First-principles data

TaV$_{2}$C (P4/nmm) / PBEsol with the coupling to phonons / γ: 9.98 mJ/(mol K²)